DFT results

Compound	Space group	System	Functional	Remark	Result	lab value
Zn3Ni2Ba	Cmcm	-	r2SCAN	-	energy of formation -0.2 eV/atom	-
AlNi4Si3	R3	-	r2SCAN, quasi-harmonic to first order	-	mean linear thermal expansion at 300 K by r2SCAN 11.7 10⁻⁶/K; mean linear thermal expansion from 300 to 1000 K by r2SCAN 12.8 10⁻⁶/K; mean Grüneisen parameter at 300 K by r2SCAN 2.07; thermal pressure coefficient at 300 K by r2SCAN 6.71 MPa/K	-
LaI2Cl	Cmcm	compare: mixture	LDA	-	computed band gap in LDA 2.40 eV	-
HgMgSe2	P3m1	Se interstitial, optimal growth conditions for forming the defect	r2SCAN+rVV10 with HSE06 band edges	-	formation energy with Fermi level in mid gap 1.36 eV	-
ruthenium tetroxide (RuO4)	C2/c	-	optB86b-vdW	-	density 3.55 g/cm³; energy above competing phases 16 meV/atom	density 3.29 g/cm³ (monoclinic, relative density)
UCu2Na2Se4	C2/m	-	r2SCAN shifted to the HSE06 gap	-	computed onset above band gap 0.45 eV; onset of direct absorption at 10 per μm 2.28 eV; direct absorption at 589 nm 0.24 per μm; efficiency of an ideal solar cell 0.5 μm thick by direct absorption 16.6 %	-
Bi2La4TeSe	P2/m	-	r2SCAN+rVV10	-	colour CIELAB (L*) 63; colour CIELAB (a*) -1; colour CIELAB (b*) -4; colour CIELAB (C*) 4	-
CaRb2H4	I4/mmm	-	HSE06	-	computed smallest direct gap 4.431 eV; hole mass (harmonic mean over directions) 1.513 m_e	-
molybdenum(110) deposited on indium tantalate (−111)	-	-	r2SCAN+rVV10 with HSE06 band edges	-	electron barrier 1.82 eV	-
Mn2C	Pnnm	-	PBEsol+DMFT	-	largest lasting moment of a d shell in the paramagnet 2.087 μB; largest instantaneous moment of a d shell 2.738 μB	-
CsGeBiBr6 (11-20) surface	P312	7.3 Å thick	HSE06	-	computed smallest direct gap 3.564 eV	-
Zr3Sr2O8	C2/m	substitutional Al impurity at the Zr site, on the 2a site, fractional coordinates 0, 0, 0	r2SCAN with HSE06 band edges	further charges may be stable	transition level above valence band (+1/0) 1.25 eV; transition level below conduction band (+1/0) 4.26 eV; transition level above valence band (0/-1) 1.41 eV; transition level below conduction band (0/-1) 4.09 eV	-
PaCe3Tl3S8	R-3m	-	r2SCAN+rVV10 shifted to the HSE06 gap	-	refractive index at 589 nm (across c) 2.40; refractive index at 589 nm (along c) 2.44	-
cubic zirconia(111)/hafnium disulfide (0001) stack	-	-	r2SCAN+rVV10	-	work of separation 0.431 J/m²; shortest distance across 3.28 Å; interface dipole 0.594 eV	-
a-Sn0.6Si0.4O2 gate dielectric on 4H-SiC	-	-	r2SCAN	a learned potential made the glass	insulator density 4.231 g/cm³; insulator's optical permittivity 2.937	-
Au5Hf	C2/m	-	r2SCAN	-	resistivity times mean free path along worst axis 16.5 ×10⁻¹⁶ Ω m²	-
InGaSb2(001) [zincblende (100)] deposited on copper indium telluride (001), lattice match 3	-	-	HSE06	not checked against measurements	valence offset (film less substrate) 0.08 eV; conduction offset (film less substrate) -0.64 eV	-
CuKRbF4	Cmcm	-	r2SCAN	-	nearest neighbours (Cu–F) 1.91 Å; nearest neighbours (Rb–F) 2.72 Å; nearest neighbours (K–F) 2.74 Å	-
GaAgSr	Pnma	-	r2SCAN	-	mean Bader charge (Sr) 1.34 e; mean Bader charge (Ag) -0.87 e; mean Bader charge (Ga) -0.47 e	-
Cu2CrS4	I-42m	at 2 GPa	rVV10	-	lowest optical phonon at the zone centre (negative if imaginary) 91.36 cm⁻¹	-
In4As3P	P-43m	-	r2SCAN	-	band gap's slope at 300 K (by vibrations at a fixed lattice) -0.18 meV/K; band gap's zero point shift (by vibrations at a fixed lattice) -26 meV; band gap's shift at 300 K (by vibrations at a fixed lattice) -65 meV	-
bismuth oxytelluride (Bi2O2Te)	I4/mmm	(112) surface plane	r2SCAN+rVV10	-	surface ionization energy 4.8 eV	-
PuPdCsCl6	P312	-	r2SCAN+U	-	energy above hull 55 meV/atom; density 3.65 g/cm³	-
indium(101) deposited on niobium pentoxide (100)	-	-	r2SCAN+rVV10	this method failed a lab check: a work of adhesion's change between two substrates	work of separation 0.62 J/m²; work of adhesion (at most twice the metal's surface energy) 0.62 J/m²; contact angle 78 degrees	-
Al2Ge2O7	C2/c	Ga on Ge's site	r2SCAN with HSE06 band edges	-	zero phonon line (electron capture at charge 0) 3.97 eV; relaxation energy (electron capture at charge 0) 1.23 eV; mean phonon energy (electron capture at charge 0) 69 meV; lower bound on the Huang Rhys factor (electron capture at charge 0) 17.9; classical barrier to nonradiative capture (electron capture at charge 0) 1.51 eV; emission peak if radiative (electron capture at charge 0) 2.73 eV	-
SrAl2P2	R-3m	on the lattice of SrIn2P2	PBEsol	-	lowest optical phonon at the zone centre (negative if imaginary) 99.58 cm⁻¹	-
GaAgBaF6	P312	p-type carriers	r2SCAN + SOC	The holes are so heavy that they may hop rather than move in bands, which the calculation assumes	highest power factor over relaxation time (300 K) 2.2 ×10¹⁰ W/(m K² s); highest power factor over relaxation time (600 K) 1.7 ×10¹⁰ W/(m K² s); highest power factor over relaxation time (900 K) 1.3 ×10¹⁰ W/(m K² s)	-
RbKLi2Te2	P4mm	-	r2SCAN+rVV10	-	mean electron mass 0.28 m_e	-
Al4Ac3LaO12	R-3m	-	r2SCAN	-	hole mass (in the ab plane) 1.7 m_e; hole mass (along c) 2.0 m_e	-
Al8CO4N4	P3	-	r2SCAN	-	density 3.05 g/cm³; energy above competing phases 44 meV/atom; cohesive energy 6.00 eV/atom	-
GaKGe4Se10	I-4	-	r2SCAN+rVV10	-	bulk modulus 14 GPa	-
MnCa7N6	Pbcn	-	HSE06	-	computed least direct gap 1.37 eV	-